| Crystal | Space group | System | Functional | Remark | Result | experiment |
|---|---|---|---|---|---|---|
| Ba2CaRh | #71 | - | r²SCAN+rVV10 | - | elastic constant C11 34.0 GPa; elastic constant C12 12.0 GPa; elastic constant C13 9.5 GPa; elastic constant C22 44.9 GPa; elastic constant C33 16.3 GPa | - |
| NbSi | #62 | non-spin-polarized | r²SCAN | - | V/N 15 Å³ per atom | - |
| Fe2NiB2 | #10 | - | LDA | - | DOS near EF (about ±0.4 eV) 1.053 states/eV per atom; spin polarization P close to the Fermi level -34.86 %; maximum spin magnetic moment on a single atom 1.322 Bohr magnetons | - |
| scheelite-type barium molybdate | #88 | - | revPBE+D3 | - | unit cell dimension a 5.634 angstrom; unit-cell edge length c 12.838 angstrom | a = 5.57, c = 12.79 Å (H0_4 type) |
| alpha-aluminum oxide | - | N–C defect pair (N(O)–C(O)) | HSE06 | another spin is within 0.1 eV | magnetic moment (q = +1) 2 Bohr magnetons | - |
| dysprosium arsenide | #225 | holes | r²SCAN + spin-orbit coupling | The undoped crystal's own electrons and holes change the coefficient by 10 μV/K or more up to 10²⁰ per cm³ at 300 K, up to 10²¹ at 600 K and up to 10²¹ at 900 K, and the second set's often at heavier doping and lower temperature too. Those values, of which some even have their sign reversed, hang on the overlap, and on giving electrons and holes the same relaxation time. r2SCAN can close a real gap. In the DFT code and without spin-orbit coupling, HSE06 gives these bands no gap | (S²σ/τ)_max at T = 300 K 0.97 ×10¹⁰ W/(m K² s); (S²σ/τ)_max at T = 600 K 3.7 ×10¹⁰ W/(m K² s); (S²σ/τ)_max at T = 900 K 7.4 ×10¹⁰ W/(m K² s) | - |
| CaMn8S16 | P-3m1 | at 300 K | r²SCAN+rVV10 | - | heat-carrier mean free path (median) 32 nm; v_median of heat-carrying phonons 2.9 km s⁻¹; median τ of heat-carrying phonons 10 ps | - |
| PbGaO(BO3) | #62 | - | r²SCAN | - | mean Pb on-site force constant 144 N/m; mean Ga on-site force constant 284 N/m; mean B on-site force constant 604 N/m; mean O on-site force constant 302 N/m | - |